DFT results

Formula	Symmetry	Case	Functional	Lowest optical phonon frequency at Γ (imaginary shown as negative) [cm⁻¹]
L12 TiPd3	Pm-3m	-	EAM (force field)	121.6
zinc-blende Si0.5Ge0.5	-	(001) biaxial strain, ε = -1.6%	PBE	406.4
SnGe4C	I-4m2	-	PET-OMAD-S (machine-learned potential)	54.36
cubic IrSi2 (iridium silicide)	Fm-3m	-1.2% uniaxial strain parallel to [001]	PBEsol	268.0
CuAu-ordered GaP0.5As0.5	-	-0.5% uniaxial strain parallel to [001]	PBEsol	85.38
AlB2-type scandium diboride	-	-1% uniaxial strain parallel to [1-100]	MACE-MPA-0 (machine-learned potential)	372.8
SnMoSe4	I-4	-	PET-OMAD-S (machine-learned potential)	15.06
hexagonal zirconium dialuminide (ZrAl2)	P6/mmm	-	PBEsol	141.8